Computed values

With r2SCAN+rVV10, we obtain for Sr3CaO (Pm-3m) a cell volume V of 166.4 Å³ and a number of atoms in the cell of 5.